Computed values

La2CuSi in Pmm2 / DFT (r2SCAN) / volume of the conventional unit cell 96.33 Å³ / number of atoms in the cell 4 / volume per atom 24.08 Å³
LiCd2InSe4 in No. 7 / r2SCAN+rVV10 / unit-cell volume 432.6 Å³ / number of atoms in the cell 16
HfTiSe4 in No. 10 / r2SCAN+D3(BJ) / cell volume 140.9 Å³ / number of formula units Z 1 / volume per atom 23.48 Å³
Lu2FeCoC2 in P42/mcm / DFT (r2SCAN) / unit cell volume (Z = 2) 174.1 Å³
CuScSSe in No. 25 / PET-MAD-S 1.6 (machine-learned potential) / unit cell volume 89.69 Å³ / number of atoms in the cell 4
monoclinic Gd2O3 in C2/m / rigid-ion Morse (force field) / conventional cell volume (Z = 6) 443.6 Å³ / volume per atom 14.79 Å³
Pt4Al5Ge in No. 65 / DFT-PBEsol / unit cell volume 302.1 Å³ / number of formula units Z 2
NbMoAl6 in No. 187 / DFT (LDA) / cell volume (8 atoms) 120.1 Å³
Nd3Pt2 in No. 148 / DFT (r2SCAN) / volume of the conventional unit cell (hexagonal axes, Z = 9) 1193 Å³
InBSb2 in No. 160 / DFT-PBE / unit cell volume (hexagonal axes, Z = 3) 321.5 Å³
ordered In0.2Ga0.6Al0.2P0.4As0.6 in No. 8 / DFT (LDA) / unit cell volume 443.8 Å³ / number of atoms in the cell 20 / volume per atom 22.19 Å³
ScAgLi2 in Fm-3m / DFT (r2SCAN) / unit cell volume (Z = 4) 276.4 Å³
AuCu3-type LaSn3 / r2SCAN+rVV10 / conventional cell volume (4 atoms) 108.8 Å³ / volume per atom 27.20 Å³
Ca2La4Pd5Pt in No. 139 / DFT-PBEsol / cell volume V 549.1 Å³ / number of formula units Z 2
MgCdZn2O4 in Pmn21 / hybrid DFT (HSE06) / volume of the conventional unit cell 205.8 Å³ / number of formula units Z 2 / volume per atom 12.86 Å³
Dy3Ru4Al12 in No. 194 / DFT (r2SCAN) / unit cell volume (38 atoms) 631.6 Å³
Ba3ZnO4 in No. 140 / r2SCAN+rVV10 / conventional cell volume (Z = 4) 587.5 Å³
SrCaMgAsBi in No. 36 / DFT (r2SCAN) / volume of the conventional unit cell 609.0 Å³ / number of formula units Z 4
VB2 in No. 65 / DFT-PBE / cell volume V 47.30 Å³ / number of atoms in the cell 6 / volume per atom 7.884 Å³
2H-ZnS / Stillinger-Weber (force field) / cell volume V (4 atoms) 78.99 Å³ / volume per atom 19.75 Å³
CaCu3B in No. 187 / DFT (r2SCAN) / conventional cell volume 71.12 Å³ / number of atoms in the cell 5
Ta2Zr2C3Si in R3m / DFT (LDA) / volume of the conventional unit cell (hexagonal axes, 24 atoms) 314.2 Å³
Al4Ge3SiSe4 in P3m1 / r2SCAN+rVV10 / cell volume V 288.1 Å³ / number of formula units Z 1
geikielite (MgTiO3) in No. 148 / DFT-PBE / unit cell volume (hexagonal axes) 320.6 Å³ / number of atoms in the cell 30 / volume per atom 10.69 Å³